Computed values

Formula & Space group & System & Theory & Magnetic-ion contribution to the states at the poorer edge of the DMFT gap (0 if there is no gap or a wide band sets it) [%] & Mean persistent Fe moment (DMFT) [Bohr magnetons] \\
\hline
Fe$_{7}$Ir$_{2}$ & #164 & double counting: fixed, bands: pbesol, kelvin: 600 & PBEsol+DMFT at 600 K with a fixed double counting & 0.00 & 2.24 \\